DFT-r2SCAN gives MoNi2Au (P4/mmm) a mean atomic volume of 13.4 Å^3/atom. r²SCAN-L predicts that the (101) surface of CaHf4Zn5 (P4/mmm) (13.0 Å film) has a computed Eg of 0.00 eV. DFT-r2SCAN gives La3Rh2Au4 (C2/m) a rhodium electric field gradient (Vzz) of 14.0 ×10²¹ V/m² and a (Vxx − Vyy)/Vzz at the Rh site of 0.18. DFT-r2SCAN predicts that BaCu2SnGe (P4/nmm) has a stiffness coefficient c11 of 114 GPa, a stiffness coefficient c12 of 36.7 GPa, a stiffness coefficient c13 of 49.8 GPa, a stiffness coefficient c33 of 105 GPa, a stiffness coefficient c44 of 46.1 GPa and a stiffness coefficient c66 of 35.5 GPa.